DFT results

BiMnO2Cl (P2_1/m, no. 11) by r2SCAN+U+rVV10 shifted to the HSE06 gap → n∞ 2.09, high-frequency dielectric constant 4.36, refractive index n (λ = 589 nm) 2.15, optical anisotropy Δn in the long-wavelength limit 0.081, birefringence Δn at 589 nm 0.093, Abbe number 24
ZnNiGeO4 (P4_122, no. 91) by r2SCAN+U → phonon cutoff frequency 727 cm^-1, phonon band centre 385 cm^-1, Debye temperature θD from the average phonon frequency 738 K, width of the widest forbidden frequency range between phonon bands 0 cm^-1, ZPVE 71.6 meV/atom, gravimetric heat capacity at constant volume (298 K) 0.496 J g⁻¹ K⁻¹
RbBiMo2O8 (P-3m1, no. 164) by r2SCAN → maximum phonon frequency ω_max at the Gamma point (no NAC) 958 cm^-1
Cs2W(O2)4 (P2_1/c, no. 14) by r2SCANh (remark: without LO-TO splitting) → highest-frequency Γ mode without LO–TO splitting 957 cm^-1